At the r2SCAN level, Mn4GaAl (#65) shows a volume of the unit cell of 135.9 Å³, a number of formula units Z of 2 and a volume per atom of 11.33 Å³.
According to PET-OMAD-S (machine-learned potential), LuNbO4 (P-4m2) has a volume of the unit cell of 66.72 Å³ and a number of formula units Z of 1.
At the PBEsol level, In2SbAs (#156) shows a volume of the unit cell of 125.4 Å³ and a number of atoms in the cell of 4.
At the r2SCAN level, Y3HfIr4 (P4/mmm) shows a volume of the unit cell of 154.5 Å³ and a number of atoms in the cell of 8.
According to PBEsol, SrBi2HfS5O (#1) has a volume of the unit cell of 245.4 Å³ and a number of formula units Z of 1.
According to r2SCAN, Ti2VNi (#123) has a volume of the unit cell of 56.39 Å³ and a number of atoms in the cell of 4.
At the r2SCAN level, Y2Ir3Si4 (#64) shows a volume of the unit cell of 585.0 Å³ and a number of formula units Z of 4.
At the PET-OMAD-S (machine-learned potential) level, MgLaAg2 (P63/mmc) shows a volume of the unit cell (Z = 2) of 188.5 Å³.
According to r2SCAN+rVV10, TlSn2Sb (#123) has a volume of the unit cell (Z = 1) of 114.5 Å³ and a volume per atom of 28.63 Å³.
At the LDA level, 1T-palladium disulfide (#164) shows a volume of the unit cell (Z = 1) of 47.84 Å³.
At the PBEsol level, Ca2Bi2O7 (#2) shows a volume of the unit cell of 349.7 Å³ and a number of formula units Z of 2.
At the r2SCAN level, SrMg7Ag5 (#44) shows a volume of the unit cell (26 atoms) of 547.8 Å³.
At the PBE level, Co2NiSn2S2 (#12) (remark: doubtful) shows a volume of the unit cell (14 atoms) of 232.2 Å³.
At the PBE level, TaVO5 (I4mm) shows a volume of the unit cell (14 atoms) of 243.2 Å³.
According to PBEsol, Pt5ZnAl2 (Cmmm) has a volume of the unit cell of 229.1 Å³, a number of formula units Z of 2 and a volume per atom of 14.32 Å³.
According to rVV10, Sc2Sb2S3Te3 (R-3m) has a volume of the unit cell (hexagonal axes) of 827.3 Å³ and a number of formula units Z of 3.
At the MS2 level, PbMgSe2 (#186) shows a volume of the unit cell (Z = 2) of 254.6 Å³.
According to PBEsol, InAl3O6 (#8) has a volume of the unit cell (20 atoms) of 211.8 Å³.
At the rev-vdW-DF2 level, bismuth manganese trioxide (#160) shows a volume of the unit cell (hexagonal axes) of 188.2 Å³ and a number of atoms in the cell of 15.
According to PBEsol, AlBiTe (#62) (remark: doubtful: it relaxed to a cell whose proportions differ from the given one's by over 8%) has a volume of the unit cell of 366.4 Å³, a number of atoms in the cell of 12 and a volume per atom of 30.54 Å³.
At the vdW-DF2 level, V7Cu (#139) shows a volume of the unit cell of 223.2 Å³, a number of atoms in the cell of 16 and a volume per atom of 13.95 Å³.
At the PBEsol level, NaLiBe2P2 (#164) shows a volume of the unit cell of 90.80 Å³, a number of formula units Z of 1 and a volume per atom of 15.13 Å³.
At the r2SCAN+rVV10 level, RbSr2TaO5 (Immm) shows a volume of the unit cell (18 atoms) of 286.2 Å³.
At the r2SCAN level, Al2NP (#164) shows a volume of the unit cell of 46.35 Å³ and a number of formula units Z of 1.